Computed values

a-Al2O3–BaO (51.5 mol% Al2O3, 48.5 mol% BaO) was studied in r2SCAN meta-GGA (remark: a learned potential made the glass), where its low-frequency dielectric constant equals 11.116.

Within r2SCAN meta-GGA, a-TiO2–Nb2O5–SiO2 (63.4 mol% TiO2, 24.2 mol% Nb2O5, 12.4 mol% SiO2) (remark: a learned potential made the glass) is found to have a low-frequency dielectric constant of 21.925.